Simulation summary

Ga₈Sn₃Te₁₇ [P4] | r²SCAN+rVV10 | cell volume (Z = 1): 882.3 Å³
TcBe₂ [P6₃/mmc] | DFT-r2SCAN | cell volume (Z = 4): 115.8 Å³
Nb₄Mn [I4/m] | r²SCAN+rVV10 | conventional cell volume (Z = 2): 164.0 Å³ | volume per atom: 16.40 Å³
LiSrGaN2 [P3m1] | DFT-r2SCAN | unit cell volume (Z = 1): 63.80 Å³
Be₃HgSe₄ [P4̄3m] | DFT-PBEsol | volume of the conventional unit cell (8 atoms): 156.5 Å³
Ni₄BSi [P4/mmm] | DFT (LDA) | unit cell volume (6 atoms): 62.29 Å³
iron(III) oxide (Fe₂O₃) [Pnma] | DFT-PBE | conventional cell volume (Z = 4): 345.6 Å³
SiGe₃C₄ [P4̄3m] | MACE-MPA-0+D3(BJ) (machine-learned potential) | cell volume V: 93.44 Å³ | number of formula units Z: 1 | volume per atom: 11.68 Å³